formula, symmetry, theory, result
orthorhombic tungsten hexafluoride, -, r²SCAN+rVV10, electron effective mass along the b axis 16 m0; electron effective mass along c 20 m0; a-axis electron effective mass 24 m0
hexagonal LaKO₂, "P6₃/mmc, #194", r2SCAN meta-GGA, effective mass of electrons in the (001) plane 1.2 m0; electron effective mass along c 0.79 m0